Calculated properties

compound	space group	method	result
CNb	F-43m	PET-OMAD-S (machine-learned potential)	unit cell volume 110.8 Å³; number of atoms in the cell 8
CrRhIr6	P4/mmm	r²SCAN	unit-cell volume 111.5 Å³; number of formula units Z 1
Br2Cl4Ge3	P-3m1	r2SCAN+rVV10	unit-cell volume (Z = 1) 238.4 Å³; volume per atom 26.49 Å³
Ge3Hf2Ti2	C2/m	MACE-MPA-0 (machine-learned potential)	unit cell volume (14 atoms) 247.5 Å³
Hg3PtRb	P6_3/mmc	r2SCAN+rVV10	unit-cell volume 259.4 Å³; number of formula units Z 2; volume per atom 25.94 Å³
Sc2AsPO8	I-4m2	PBEsol	conventional cell volume (Z = 2) 265.6 Å³
NbTiWZn	P4mm	r²SCAN	volume of the unit cell 64.44 Å³; number of atoms in the cell 4; volume per atom 16.11 Å³
cubic BaO3Sn	Pm-3m	optB86b-vdW	unit cell volume 71.30 Å³; number of formula units Z 1; volume per atom 14.26 Å³
BiPd	R-3m	MACE-MPA-0 (machine-learned potential)	unit-cell volume (hexagonal axes) 138.0 Å³; number of atoms in the cell 6
GeLa2MoO8	I-4	SevenNet-0 (machine-learned potential)	unit cell volume 335.8 Å³; number of atoms in the cell 24
Mg5O7Zn2	Immm	vdW-DF-cx	unit-cell volume (Z = 2) 271.8 Å³; volume per atom 9.706 Å³
RhRu2Ti3	P4/mmm	SOGGA	cell volume V (6 atoms) 84.71 Å³; volume per atom 14.12 Å³